Computed values

Q: What does hybrid DFT (HSE06) give for Ni₂InAlO₅ (P2₁, monoclinic)?
A: The cell volume (72 atoms) is 760.3 Å³.